Calculated properties

Compound & Space group & Functional & Conventional cell volume [Å³] & Number of formula units Z & Volume per atom [Å³] \\
\hline
tungsten aluminium boride & Cmcm & PBEsol & 137.8 & 4 & 11.48 \\